DFT results

[vdW-DF-C09] C₁₅H₁₅N₃O₂ (space group P1̄, triclinic), at 2 GPa: electron effective mass = 2.44 m_e